Q: What does optB86b-vdW give for Rh6NbV [P4/mmm]?
A: The cell volume is 112.2 Å³ and the number of atoms in the cell is 8.

Q: What does PET-MAD-S 1.6 (machine-learned potential) give for GaBaSiF [P4/nmm]?
A: The unit cell volume (Z = 2) is 175.0 Å³ and the volume per atom is 21.88 Å³.

Task: estimate the DFT (PBEsol) result for rutile WO2.
Answer: cell volume V (6 atoms) 65.24 Å³ and volume per atom 10.87 Å³

Task: estimate the DFT (PBE) result for Ir3TiO8 [Cmmm].
Answer: volume of the conventional unit cell 260.0 Å³ and number of formula units Z 2

Task: estimate the r2SCAN meta-GGA result for Cu4PdSc [F-43m].
Answer: conventional cell volume 323.1 Å³, number of atoms in the cell 24 and volume per atom 13.46 Å³

Task: estimate the r²SCAN+U result for Ti6O11 [C2/m].
Answer: cell volume V 410.0 Å³ and number of formula units Z 2

Task: estimate the DFT-LDA result for PtRu3 [P-6m2].
Answer: conventional cell volume 108.3 Å³, number of formula units Z 2 and volume per atom 13.54 Å³

Task: estimate the DFT (PBEsol) result for half-Heusler NbRuSb [F-43m].
Answer: volume of the conventional unit cell (12 atoms) 229.4 Å³

Q: What does HSE06 hybrid DFT give for CoPtNiGa [P4/nmm] (remark: doubtful: it relaxed to a cell whose proportions differ from the given one's by over 8%)?
A: The cell volume V (8 atoms) is 104.5 Å³.

Task: estimate the r2SCAN meta-GGA result for Rb2TlPdCl5 [Cmmm].
Answer: volume of the unit cell (36 atoms) 1100 Å³

Task: estimate the DFT (PBEsol) result for Rh2Pd5Au6Hg2Cd12 [Cmmm].
Answer: unit cell volume 943.9 Å³, number of formula units Z 2 and volume per atom 17.48 Å³

Q: What does r2SCAN meta-GGA give for PtLu [Pnma]?
A: The unit-cell volume (Z = 4) is 165.6 Å³.

Q: What does r²SCAN+rVV10 give for Dy2NdTl3Te6 [C2/m]?
A: The unit cell volume (24 atoms) is 829.4 Å³.

Task: estimate the r²SCAN+rVV10 result for CsCu2Br3 [Cmcm].
Answer: unit cell volume 669.8 Å³, number of formula units Z 4 and volume per atom 27.91 Å³

Q: What does r2SCAN meta-GGA give for AgY [Cmcm]?
A: The unit cell volume is 197.0 Å³ and the number of formula units Z is 4.

Task: estimate the DFT (PBE) result for SiO2 [I-4].
Answer: unit-cell volume (24 atoms) 397.8 Å³

Task: estimate the r2SCAN meta-GGA result for NiCaSi2 [C2/m].
Answer: cell volume (Z = 2) 139.0 Å³

Task: estimate the PET-OMat-S (machine-learned potential) result for Bi2Te3 [P21/m].
Answer: cell volume V 384.7 Å³ and number of atoms in the cell 10

Task: estimate the DFT (PBEsol) result for ordered Sc2Se1.5Te1.5 [C2].
Answer: cell volume V (20 atoms) 503.3 Å³

Q: What does r2SCAN meta-GGA give for Ru7Ti2 [Fmmm]?
A: The volume of the conventional unit cell (Z = 4) is 523.8 Å³.

Task: estimate the rev-vdW-DF2 result for InBN2 [Pmm2].
Answer: volume of the unit cell (Z = 2) 100.3 Å³

Task: estimate the PET-OMat-S (machine-learned potential) result for Ni2RuCo [Pm].
Answer: conventional cell volume (12 atoms) 139.3 Å³ and volume per atom 11.61 Å³

Task: estimate the PET-OMat-S (machine-learned potential) result for CSi2 [P-3m1].
Answer: cell volume V 91.98 Å³ and number of formula units Z 2

Task: estimate the r2SCAN meta-GGA result for SnMg14Sb [P-6m2].
Answer: unit cell volume 361.0 Å³, number of formula units Z 1 and volume per atom 22.56 Å³